Computed values

rock-salt GaTe in Fm-3m, +2.25% biaxial strain in the (001) plane; DFT-PBEsol; lowest optical phonon frequency at Γ (imaginary shown as negative) 53.75 cm⁻¹
Ba₂NbS₂Se₂ in I4/mmm, no. 139; PET-OMat-S (machine-learned potential); lowest optical phonon frequency at Γ (imaginary shown as negative) 54.50 cm⁻¹
InGaAl2P2Sb2 in P2, +2.4% biaxial strain in the (001) plane; DFT-HSE06; lowest optical phonon frequency at Γ (imaginary shown as negative) 63.96 cm⁻¹
AsIn₄NPSb in I-4, no. 82; PET-OMat-S (machine-learned potential); lowest optical phonon frequency at Γ (imaginary shown as negative) 54.27 cm⁻¹
CuCr2SnO6 in R3; SevenNet-0 (machine-learned potential); lowest optical phonon frequency at Γ (imaginary shown as negative) 64.91 cm⁻¹
BaAl₂O₄ (barium aluminum oxide) in I4₁/a, no. 88; DFT-PBEsol; lowest optical phonon frequency at Γ (imaginary shown as negative) -102.7 cm⁻¹; direction-averaged optical dielectric constant 3.895; long-wavelength refractive index n∞ averaged over polarisation directions 1.974; linear birefringence (e-ray index minus o-ray index) -0.028; vs experiment: BaAl2O4 (P63): refractive index = 1.683 (at 589 nm)
CuLa₂Pt in Amm2, no. 38, under biaxial strain of -3.6% in the (100) plane, other dimensions fixed; DFT-r2SCAN; lowest optical phonon frequency at Γ (imaginary shown as negative) 73.95 cm⁻¹
CdCu₂SSe₃Si in Cm, no. 8, uniaxially strained by -1.6% along [100]; DFT-PBEsol; lowest optical phonon frequency at Γ (imaginary shown as negative) 46.32 cm⁻¹